Calculated properties

Q: What does r2SCAN give for the (10-10) surface of SrAl12O19 in P63/mmc (ending in Sr (out of SrAl6O2) over O, half a plane of O, Al6O2 (out of SrAl6O2) and 2 O, from the bulk band edges)?
A: The surface electron affinity is 0.84 eV.

Q: What does r2SCAN give for Th4Si3S in I4/mmm?
A: The mean Bader basin volume (Th) is 24.3 Å³, the mean Bader basin volume (Si) is 30.2 Å³ and the mean Bader basin volume (S) is 26.3 Å³.

Q: What does r2SCAN give for FrHF3 in P21/c?
A: The energy above hull is 15 meV/atom, the density is 4.61 g/cm³ and the formation energy with spin-orbit coupling is -1.898 eV/atom.

Task: estimate the AK13 result for InSc2YN4 in I4/mmm.
Answer: electron effective mass 0.46 electron masses

Q: What does r2SCAN give for the (101) surface plane of GaFeNb4 in P4/mcc?
A: The surface energy is 2.37 J/m².

Task: estimate the r2SCAN result for Al2MnTi6 in P-62m.
Answer: states at the Fermi level per eV per atom of its element (Ti 3d) 0.94, states at the Fermi level per eV per atom of its element (Mn 3d) 0.44 and states at the Fermi level per eV per atom of its element (Al 3p) 0.25

Task: estimate the r2SCAN+rVV10 and r2SCAN result for BiZnSr2N in P21/m.
Answer: mean longitudinal polar phonon 30 meV

Q: What does r2SCAN+rVV10 give for InMoOCl4 in C2?
A: The formation energy is -1.36 eV per atom.

Q: What does vdW-DF-cx give for BaIn2O4 in P21/c?
A: The formation energy is -2.02 eV per atom.

Q: What does r2SCAN+DMFT at 600 K with a fixed double counting give for InCo8Fe7 in Pm-3m (double counting: fixed, bands: r2scan, kelvin: 600)?
A: The magnetic ions' share of the states at the poorer edge of the gap by DMFT, taken as 0 if there is no gap or a wide band sets it is 0.00 % and the mean lasting moment of the Fe atoms by DMFT is 2.45 μB.

Q: What does r2SCAN with HSE06 band edges give for a crystalline Zn electrode on HfO2 (remark: a learned potential made the glass; doubtful)?
A: The hole barrier is 3.919 eV.

Q: What does PBEsol give for AuY4AsSe2 in P-1?
A: The formation energy is -1.53 eV per atom.

Task: estimate the r2SCAN result for CrDy3S6 in Pnnm.
Answer: shear modulus 50 GPa and Young's modulus 128 GPa

Task: estimate the r2SCAN result for NbAl2 in Cmcm.
Answer: field gradient Vzz (Nb) -8.26 ×10²¹ V/m², field gradient's asymmetry (Nb) 0.73, quadrupole coupling size (Nb) 63.9 MHz and highest NQR line (Nb) 10.2 MHz

Task: estimate the r2SCAN result for Lu2Si2O7 in P21/c (T = 600 K).
Answer: lattice thermal conductivity 3.4 W/(m K), isotopically pure lattice thermal conductivity 3.4 W/(m K), lattice thermal conductivity in 100 nm grains 2.5 W/(m K), lattice thermal diffusivity 1.1 mm²/s, isochoric heat capacity 2.95 MJ/(m³ K) and heat capacity weighted anharmonic linewidth percent of frequency 3.8

Experimentally, Ga2MnS4 (α, C2/c) has a density of 3.6 g/cm³ (X-ray density).
Q: What does r2SCAN give for Ga2MnS4 in P-42m?
A: The energy above hull is 10 meV/atom, the cohesive energy is 3.87 eV/atom and the density is 3.54 g/cm³.